We ran PBEsol on BaSmRu (Pbcm) and found that its cell volume V (Z = 4) is 337.4 Å³ and its volume per atom is 28.12 Å³.
We ran PBE on Al1 Au1 S1 Te1 (R3m, rhombohedral) and found that its volume of the unit cell (hexagonal axes) is 325.5 Å³, its number of formula units Z is 3 and its volume per atom is 27.13 Å³.
When HfTa2N2 (R-3m) is calculated with r2SCAN, the conventional cell volume (hexagonal axes) is 193.5 Å³ and the number of atoms in the cell is 15.
When Rb2NaInI3Cl (Pm) is calculated with r2SCAN, the volume of the conventional unit cell (Z = 1) is 331.6 Å³.
When Mg3 S2 Se1 (C2/c, monoclinic) is calculated with r²SCANh, the cell volume is 443.5 Å³ and the number of formula units Z is 4.
When BaAuGaSe3 (Pccn) is calculated with r2SCAN, the cell volume (48 atoms) is 1338 Å³ and the volume per atom is 27.88 Å³.
When Li2GeO3 (lithium metagermanate) (Cmc21, orthorhombic) is calculated with r2SCAN, the volume of the unit cell (Z = 4) is 253.2 Å³.
We ran PET-OMat-S (machine-learned potential) on Mo1 N1 Ti1 (P3m1, trigonal) and found that its volume of the unit cell is 36.90 Å³ and its number of atoms in the cell is 3.
When monoclinic indium tantalate is calculated with r²SCAN0, the unit cell volume is 142.4 Å³ and the number of atoms in the cell is 12.
When K3Pb2PaTe6 (C2/m) is calculated with r²SCAN+rVV10, the unit-cell volume is 884.6 Å³ and the number of atoms in the cell is 24.
We ran PBE on Ca2 Fe6 Sm1 Zn9 (P6/mmm, hexagonal) and found that its unit cell volume is 300.6 Å³ and its number of formula units Z is 1.
When Ge2ZrTiO6 (Pm) is calculated with r2SCAN, the cell volume is 133.6 Å³, the number of formula units Z is 1 and the volume per atom is 13.36 Å³.
When Cl6 I1 P1 (P-421m, tetragonal) is calculated with rev-vdW-DF2, the conventional cell volume (Z = 2) is 490.7 Å³ and the volume per atom is 30.67 Å³.
We ran HSE06+D3 on Li1 S2 Sb1 (Pnma, orthorhombic) (remark: doubtful: two programs disagree under rev-vdW-DF2) and found that its volume of the unit cell is 344.3 Å³, its number of atoms in the cell is 16 and its volume per atom is 21.52 Å³.
We ran r2SCAN on Cd15ZnSe15S17 (R3) and found that its unit cell volume (hexagonal axes) is 3266 Å³ and its number of formula units Z is 3.
We ran PBEsol on PbGe2SSe2 (Imm2) and found that its volume of the conventional unit cell is 280.4 Å³ and its number of formula units Z is 2.
When As7 Ga7 P1 Sb1 (Cm, monoclinic) is calculated with r2SCAN, the conventional cell volume (Z = 2) is 742.7 Å³ and the volume per atom is 23.21 Å³.
We ran r2SCAN on Cu3 Te2 (P-421m, tetragonal) and found that its unit-cell volume is 204.3 Å³ and its number of formula units Z is 2.
We ran r2SCAN on Nb2 Ta1 (Cmmm, orthorhombic) and found that its unit cell volume is 216.5 Å³ and its number of atoms in the cell is 12.
When Cu1 Sn1 Zr1 (P-6m2, hexagonal) is calculated with PBEsol, the cell volume V (Z = 2) is 110.1 Å³.
We ran PET-OMat-S (machine-learned potential) on In4 Mg1 Se8 Zn1 (R3m, rhombohedral) and found that its unit-cell volume (hexagonal axes) is 1113 Å³, its number of formula units Z is 3 and its volume per atom is 26.51 Å³.
We ran MACE-MPA-0 (machine-learned potential) on N3 Ti1 Y2 (Cmmm, orthorhombic) and found that its volume of the conventional unit cell (24 atoms) is 315.7 Å³.
When Cr3 Sn1 (Pm-3n, cubic) is calculated with r²SCAN+rVV10, the cell volume V (Z = 2) is 106.8 Å³.
We ran MACE-MPA-0 (machine-learned potential) on Co2Ag3Al3 (P4/mmm) and found that its unit cell volume is 116.7 Å³, its number of formula units Z is 1 and its volume per atom is 14.58 Å³.
When purple gold (AuAl2) is calculated with MACE-MPA-0 (machine-learned potential), the unit cell volume is 222.6 Å³ and the number of formula units Z is 4.
We ran r2SCAN on Ba1 Pt1 Te2 (P4/mbm, tetragonal) and found that its unit cell volume (Z = 2) is 249.8 Å³ and its volume per atom is 31.23 Å³.
When K2 Se6 Sn2 Zn1 (P4/ncc, tetragonal) is calculated with AM05, the cell volume V is 1369 Å³ and the number of formula units Z is 4.
We ran PET-OMAD-S (machine-learned potential) on Cd4 Ge1 N8 Si2 Sn1 (P1, triclinic) and found that its conventional cell volume is 207.6 Å³ and its number of formula units Z is 1.
We ran r²SCAN+U on Cd2 Fe1 O4 (Pbam, orthorhombic) and found that its unit cell volume (Z = 2) is 163.4 Å³.
When paramontroseite vanadium dioxide is calculated with r²SCAN+U, the volume of the conventional unit cell (12 atoms) is 128.2 Å³.
When Hf1 Nb2 O9 Pb3 (P-3m1, trigonal) is calculated with GAM, the volume of the conventional unit cell (Z = 1) is 211.4 Å³.
We ran HSE06 on LiNbO3-type zinc metastannate and found that its conventional cell volume (hexagonal axes, Z = 6) is 336.7 Å³.